{"formula": "orthorhombic Fe2NiAl3", "sg": "#47", "xc": "r²SCAN", "logarithmic volume derivative of the magnetic moment": 1.51, "bulk modulus (K) [GPa]": 130}
{"formula": "Sr3ZrV2O9", "sg": "C2", "xc": "r²SCAN+U", "logarithmic volume derivative of the magnetic moment": 0.68, "bulk modulus (K) [GPa]": 164}
{"formula": "tetragonal Co4AuAl5", "sg": "#123", "xc": "r²SCAN", "logarithmic volume derivative of the magnetic moment": 2.90, "bulk modulus (K) [GPa]": 168}
{"formula": "tetragonal Ag3Cu4F12", "sg": "#139", "xc": "r²SCAN", "logarithmic volume derivative of the magnetic moment": -0.05, "bulk modulus (K) [GPa]": 91.5}
{"formula": "rhombohedral ZrTi4S8", "sg": "#166", "xc": "r²SCAN", "logarithmic volume derivative of the magnetic moment": 6.94, "bulk modulus (K) [GPa]": 75.9}
{"formula": "monoclinic HfTiPd2", "sg": "#11", "xc": "r²SCAN", "logarithmic volume derivative of the magnetic moment": 1.67}
{"formula": "tetragonal La6Co13In", "sg": "#140", "xc": "r²SCAN", "logarithmic volume derivative of the magnetic moment": 0.45, "bulk modulus (K) [GPa]": 72.4}
{"formula": "trigonal CrMnSb2", "sg": "#164", "xc": "r²SCAN", "logarithmic volume derivative of the magnetic moment": 0.60, "bulk modulus (K) [GPa]": 66.3}
{"formula": "orthorhombic FeCoB", "sg": "#69", "xc": "r²SCAN", "logarithmic volume derivative of the magnetic moment": 0.78, "bulk modulus (K) [GPa]": 260}
{"formula": "orthorhombic MnFe3B4", "sg": "#25", "xc": "r²SCAN", "logarithmic volume derivative of the magnetic moment": 1.40, "bulk modulus (K) [GPa]": 235}
{"formula": "hexagonal GdPdSb", "sg": "#186", "xc": "r²SCAN", "logarithmic volume derivative of the magnetic moment": -0.01, "bulk modulus (K) [GPa]": 89.5}
{"formula": "tetragonal Co2ZnGa", "sg": "#123", "xc": "r²SCAN", "logarithmic volume derivative of the magnetic moment": 2.68, "bulk modulus (K) [GPa]": 144}
{"formula": "cubic RbNi2F6", "sg": "#227", "xc": "r²SCAN+U", "logarithmic volume derivative of the magnetic moment": 0.25, "bulk modulus (K) [GPa]": 64.4}